silver gallium telluride (110) on a cubic cadmium selenide (110) substrate
functional: r2SCAN+rVV10 with HSE06 band edges
remark: not checked against measurements
valence offset (film less substrate): 0.88 eV
conduction offset (film less substrate): 0.55 eV

Amm2 KNbO3(010) on F-43m GaAs(110)
functional: r2SCAN+rVV10 with HSE06 band edges
valence offset (film less substrate): -3.49 eV
conduction offset (film less substrate): -1.50 eV

F-43m GaAs(110) on P6322 CaTa4O11(11-20)
functional: r2SCAN+rVV10 with HSE06 band edges
valence offset (film less substrate): 3.42 eV
conduction offset (film less substrate): -0.227 eV

indium arsenide (110) on a Si3Ge(112) [diamond structure (110)] substrate
functional: r2SCAN+rVV10 with HSE06 band edges
valence offset (film less substrate): -0.54 eV
conduction offset (film less substrate): -1.07 eV